Calculated properties

[DFT (LDA)] GeNi6Ga (P4/mmm): total magnetic moment = 0.00 μB/formula unit
[DFT (r2SCAN)] ReO2 (rhenium dioxide) (Pbcn): total magnetic moment = 0.00 μB/formula unit